| crystal | space group | theory | remark | result |
|---|---|---|---|---|
| MgCuSi | P4/nmm, No. 129 | LDA | - | conventional cell volume 90.57 Å³; number of formula units Z 2 |
| 3R-LaCuO2 | - | MACE-MPA-0 (machine-learned potential) | - | cell volume (hexagonal axes, Z = 3) 221.1 Å³ |
| CaPO3 | R-3 | PBEsol | - | unit cell volume (hexagonal axes) 305.4 Å³; number of formula units Z 6 |
| Cu6In2N | Fm-3m, No. 225 | PBEsol | - | cell volume 468.8 Å³; number of atoms in the cell 36; volume per atom 13.02 Å³ |
| VRh2Pt | Ama2, No. 40 | PBEsol | - | cell volume (Z = 4) 217.4 Å³ |
| Li2HgSnSSe3 | Cm, No. 8 | PET-OMAD-S (machine-learned potential) | - | unit cell volume 396.1 Å³; number of formula units Z 2 |
| Ag12Al5Zn | P-62m, No. 189 | GAM | - | unit cell volume 311.2 Å³; number of atoms in the cell 18; volume per atom 17.29 Å³ |
| ZnY2GeN4 | I-42m, No. 121 | PBEsol | - | unit cell volume 232.4 Å³; number of formula units Z 2; volume per atom 14.52 Å³ |
| Sr4GeAs4 | P4_2/nmc, No. 137 | r2SCAN+rVV10 | - | conventional cell volume 522.4 Å³; number of atoms in the cell 18; volume per atom 29.02 Å³ |
| Ba2FeSbO6 | Cmmm, No. 65 | PBE+U | - | cell volume (Z = 4) 554.0 Å³ |
| SnSi4C5 | R3m | GFN1-xTB (tight binding) | - | unit cell volume (hexagonal axes, 30 atoms) 349.7 Å³; volume per atom 11.66 Å³ |
| HfWCS | P-6m2 | vdW-DF2 | - | cell volume 120.9 Å³; number of formula units Z 2; volume per atom 15.12 Å³ |
| Li2PdPtIn | R3m | r²SCAN | - | cell volume (hexagonal axes) 233.6 Å³; number of formula units Z 3 |
| PdAu | Imm2, No. 44 | EAM (force field) | - | unit cell volume 253.4 Å³; number of atoms in the cell 16 |
| K2VCl3F | Immm, No. 71 | PBEsol | not the ground state | unit cell volume 316.7 Å³; number of formula units Z 2; volume per atom 22.62 Å³ |
| SnO2 | P6222 | MACE-MPA-0 (machine-learned potential) | - | volume of the conventional unit cell (9 atoms) 206.6 Å³; volume per atom 22.96 Å³ |
| ScMnRhPt | F-43m, No. 216 | HISS | - | unit cell volume (16 atoms) 255.3 Å³ |
| A15 vanadium-gallium | Pm-3n, No. 223 | PBE | - | cell volume 109.7 Å³; number of atoms in the cell 8 |
| La6Pt2Au | P-31m, No. 162 | r²SCAN | - | volume of the unit cell 316.4 Å³; number of atoms in the cell 9 |
| ReMoO6 | P4/mmm, No. 123 | MACE-MPA-0 (machine-learned potential) | - | unit cell volume 111.6 Å³; number of formula units Z 1; volume per atom 13.95 Å³ |
| Nb3Mo | Immm, No. 71 | SevenNet-0 (machine-learned potential) | - | conventional cell volume (Z = 2) 141.1 Å³ |
| K2TeAt6 | I4/m, No. 87 | HSE06 | - | unit cell volume (Z = 2) 839.3 Å³ |
| Sr7Pd5Pt12 | P-43m, No. 215 | r²SCAN | - | unit cell volume 468.2 Å³; number of atoms in the cell 24 |
| AgGe2SiP4 | Fmm2, No. 42 | PBEsol | - | unit cell volume 640.0 Å³; number of formula units Z 4; volume per atom 20.00 Å³ |
| Mo3Rh2Pt | P-6m2 | MACE-MPA-0 (machine-learned potential) | - | unit cell volume (Z = 1) 89.73 Å³ |
| MgZn3Se4 | P-43m, No. 215 | r²SCAN | - | volume of the unit cell 188.6 Å³; number of atoms in the cell 8 |
| Mo8Si15P | P4mm | r²SCAN | - | unit cell volume (Z = 1) 320.2 Å³ |
| ZrSnO3 | R-3 | r2SCAN+rVV10 | - | unit cell volume (hexagonal axes) 516.9 Å³; number of formula units Z 6; volume per atom 17.23 Å³ |
| Ca2Ru2Zn | Immm, No. 71 | HSE06 | - | unit cell volume (Z = 2) 207.9 Å³ |
| InSbSe3 | R3m, No. 160 | LDA | - | volume of the unit cell (hexagonal axes, 15 atoms) 373.8 Å³ |
| Li2BaGeS3Se | Cm, No. 8 | PET-OMat-S (machine-learned potential) | - | unit cell volume 382.3 Å³; number of atoms in the cell 16 |
| KSi18C18H12Br | P312 | r²SCAN | - | conventional cell volume 598.5 Å³; number of formula units Z 1; volume per atom 11.97 Å³ |